Within r2SCAN+rVV10, RbKCd2Cl6 [Cmcm] is found to have a closest Cd–Cl contact distance of 2.41 angstrom, a closest Rb–Cl contact distance of 3.22 angstrom and a closest K–Cl contact distance of 3.26 angstrom.
Within r2SCAN+rVV10, monoclinic Rb₃HoTm₂S₆ [C2/m] is found to have a closest Tm–S contact distance of 2.72 angstrom, a closest Ho–S contact distance of 2.74 angstrom and a closest Rb–S contact distance of 3.28 angstrom.
Within r²SCAN, tetragonal CaMnCuAs₂ [I4̄m2] is found to have a closest Cu–As contact distance of 2.48 angstrom, a closest Mn–As contact distance of 2.48 angstrom and a closest Ca–As contact distance of 3.21 angstrom.
orthorhombic Ra₂GdCu₂CoO₇ [Pmmm] was studied in r2SCAN+U, where its closest Co–O contact distance equals 1.79 angstrom, its closest Cu–O contact distance equals 1.95 angstrom, its closest Gd–O contact distance equals 2.43 angstrom and its closest Ra–O contact distance equals 2.79 angstrom.
Ca2LaSnO [P4/mmm] was studied in r²SCAN, where its closest Ca–O contact distance equals 2.43 angstrom, its closest La–O contact distance equals 2.51 angstrom and its closest La–Sn contact distance equals 3.44 angstrom.
V5Zn2 [I4/mmm] was studied in r²SCAN, where its smallest vanadium–vanadium separation d_min equals 2.55 angstrom and its smallest zinc–zinc separation d_min equals 2.62 angstrom.
Within r2SCAN+rVV10, monoclinic Rb₃LaCe₂S₆ [C2/m] is found to have a closest Ce–S contact distance of 2.88 angstrom, a closest La–S contact distance of 2.91 angstrom and a closest Rb–S contact distance of 3.34 angstrom.
SnBi3Sb4 [Amm2] was studied in r2SCAN+rVV10, where its closest Sn–Sb contact distance equals 2.91 angstrom and its closest Bi–Sb contact distance equals 2.97 angstrom.
Within r²SCAN, orthorhombic CuRuO₄ [Pnc2] is found to have a closest Ru–O contact distance of 1.88 angstrom and a closest Cu–O contact distance of 1.95 angstrom.
Within r2SCAN+U, tetragonal SrMg₃₀MnO₃₂ [P4/mmm] is found to have a closest Mg–O contact distance of 1.95 angstrom, a closest Mn–O contact distance of 2.15 angstrom and a closest Sr–O contact distance of 2.30 angstrom.
Within r2SCAN+U, orthorhombic NiCrO₄ [Cmcm] is found to have a closest Cr–O contact distance of 1.61 angstrom and a closest Ni–O contact distance of 2.02 angstrom.
orthorhombic VRhIr₄ [Cmmm] was studied in r²SCAN, where its closest V–Ir contact distance equals 2.64 angstrom and its closest Rh–Ir contact distance equals 2.65 angstrom.